- tetragonal CoO2 (space group I-42d, No. 122): r2SCAN+U magnetic moment 0.00 μB per formula unit